rhombohedral Bi2GeSnTe5 (R3m, #160) by rVV10 -> unit-cell volume (hexagonal axes) 936.7 Å³, number of atoms in the cell 27, volume per atom 34.69 Å³
monoclinic O7P2V (P21, #4) by DFT (PBE) -> unit-cell volume (Z = 2) 262.4 Å³
L10 FeNi (P4/mmm) by PET-OMat-S (machine-learned potential) -> unit-cell volume 22.39 Å³, number of formula units Z 1, volume per atom 11.19 Å³
monoclinic Re2S3Se (Pm, #6) by r²SCAN+rVV10 -> unit-cell volume 111.2 Å³, number of formula units Z 1
Pd (Fm-3m) by optB88-vdW -> unit-cell volume (4 atoms) 61.88 Å³
monoclinic Na2O3Rh (C2/m, #12) by r2SCAN meta-GGA -> unit-cell volume (24 atoms) 265.2 Å³
orthorhombic dihafnium nitride (Pnnm, #58) by HISS -> unit-cell volume (6 atoms) 91.64 Å³
Bi4STe2Se3 (Cm) by HSE06+D3 -> unit-cell volume 609.2 Å³, number of formula units Z 2
Rb2SrAs2O7 (C2/c) by r2SCAN meta-GGA -> unit-cell volume (Z = 4) 844.3 Å³
monoclinic AuO (C2/c, #15) by DFT (PBEsol) (remark: doubtful: it relaxed to a cell whose proportions differ from the given one's by over 8%) -> unit-cell volume 254.0 Å³, number of atoms in the cell 16
tetragonal Ni2PdSc2 (P4/mbm, #127) by r2SCAN meta-GGA -> unit-cell volume 156.0 Å³, number of formula units Z 2
orthorhombic AlAs4Ga3 (Amm2, #38) by DFT (PBEsol) -> unit-cell volume 368.2 Å³, number of formula units Z 2
rhombohedral Ge5SiSn4 (R3m, #160) by r2SCAN meta-GGA -> unit-cell volume (hexagonal axes) 817.5 Å³, number of formula units Z 3
tetragonal Ag2BeSnTe4 (I-42m, #121) by r²SCAN+rVV10 -> unit-cell volume (Z = 2) 478.2 Å³
orthorhombic Al2AsB2N3 (Cmm2, #35) by r2SCAN meta-GGA -> unit-cell volume 165.2 Å³, number of formula units Z 2
Bi (C2/m) by RPBE -> unit-cell volume (4 atoms) 142.1 Å³, volume per atom 35.53 Å³